{"compound": "LaTaO4", "space_group": "Cmc21", "method": "SevenNet-0 (machine-learned potential)", "unit cell volume [Å³]": 337.8, "number of formula units Z": 4}
{"compound": "stannite CuZn2GaSe4", "space_group": "I-42m", "method": "r2SCAN+rVV10", "unit cell volume (16 atoms) [Å³]": 352.0, "volume per atom [Å³]": 22.00}
{"compound": "GaNi4Fe", "space_group": "C2/m, #12", "method": "r²SCAN", "unit cell volume [Å³]": 134.4, "number of formula units Z": 2, "volume per atom [Å³]": 11.20}
{"compound": "Ti4SnPN2", "space_group": "P-6m2", "method": "PET-OMat-S (machine-learned potential)", "unit cell volume [Å³]": 107.0, "number of formula units Z": 1}
{"compound": "Na2TeBr3Cl3", "space_group": "Cm, #8", "method": "r2SCAN+rVV10", "unit cell volume [Å³]": 530.7, "number of formula units Z": 2, "volume per atom [Å³]": 29.49}
{"compound": "V3ZrC4", "space_group": "Pm-3m, #221", "method": "r²SCAN", "unit cell volume (8 atoms) [Å³]": 80.07}
{"compound": "Zr4N", "space_group": "Pm-3m", "method": "HSE", "unit cell volume (5 atoms) [Å³]": 93.92, "volume per atom [Å³]": 18.78}
{"compound": "Ce2PI2", "space_group": "P-3m1", "method": "r2SCAN+D4", "unit cell volume [Å³]": 173.6, "number of formula units Z": 1}
{"compound": "W6MoTa", "space_group": "Cmmm, #65", "method": "r²SCAN", "unit cell volume [Å³]": 257.2, "number of formula units Z": 2}
{"compound": "ZnBe3RbPAs2", "space_group": "Pmm2, #25", "method": "HSE", "unit cell volume [Å³]": 148.9, "number of atoms in the cell": 8}
{"compound": "Ga2Au4Zr3", "space_group": "C2/m, #12", "method": "r²SCAN", "unit cell volume (Z = 2) [Å³]": 327.6}
{"compound": "Pd14FeNb", "space_group": "P4/mmm, #123", "method": "r²SCAN", "unit cell volume [Å³]": 238.6, "number of formula units Z": 1, "volume per atom [Å³]": 14.91}
{"compound": "NbBi2KO6", "space_group": "C2/m, #12", "method": "r2SCAN+rVV10+SOC", "unit cell volume (Z = 4) [Å³]": 620.3}
{"compound": "Li2NiH6", "space_group": "P-3m1", "method": "r²SCAN", "unit cell volume [Å³]": 81.90, "number of atoms in the cell": 9, "volume per atom [Å³]": 9.100}
{"compound": "hexagonal Na3Sb", "method": "GGA-PBEsol", "unit cell volume (Z = 2) [Å³]": 229.8, "volume per atom [Å³]": 28.72}
{"compound": "Al8C2S7O", "space_group": "Cm, #8", "method": "GGA-PBEsol", "unit cell volume (Z = 2) [Å³]": 660.2}
{"compound": "AuCuSn2", "space_group": "P-3m1", "method": "r²SCAN", "unit cell volume [Å³]": 82.57, "number of formula units Z": 1}
{"compound": "Y2N", "space_group": "R-3m, #166", "method": "rev-vdW-DF2", "unit cell volume (hexagonal axes) [Å³]": 185.6, "number of formula units Z": 3, "volume per atom [Å³]": 20.62}
{"compound": "ordered Si0.5Sn0.5", "space_group": "Pm-3m, #221", "method": "GFN1-xTB (tight binding)", "unit cell volume (2 atoms) [Å³]": 34.39, "volume per atom [Å³]": 17.20}
{"compound": "CaB4O7", "space_group": "Pmn21", "method": "r²SCAN", "unit cell volume (24 atoms) [Å³]": 193.7, "volume per atom [Å³]": 8.070}
{"compound": "GaTe", "space_group": "P63mc, #186", "method": "PET-OMat-S+D3(BJ) (machine-learned potential)", "unit cell volume [Å³]": 477.2, "number of formula units Z": 8}
{"compound": "AgBF4", "space_group": "Cmcm, #63", "method": "GGA-PBE", "unit cell volume (Z = 4) [Å³]": 351.1, "volume per atom [Å³]": 14.63}
{"compound": "Zn2Ba3O5", "space_group": "Immm, #71", "method": "CHGNet 0.3.0 (machine-learned potential)", "unit cell volume (Z = 2) [Å³]": 348.0}
{"compound": "Ti5CN4", "space_group": "C2/m, #12", "method": "GFN1-xTB (tight binding)", "unit cell volume [Å³]": 186.8, "number of atoms in the cell": 20}